First-principles data

formula & space group & theory & net magnetic moment [μB/formula unit] \\
\hline
Al$_{2}$PSb & P$\bar{4}$m2, No. 115 & r²SCAN+rVV10 & 0.00 \\